Q: What does PET-OMat-S (machine-learned potential) give for Ag1 Ge2 Sr1 Zn1 (I-4m2, #119)?
A: The softest optical mode frequency at q = 0 (negative if unstable) is 43.18 1/cm.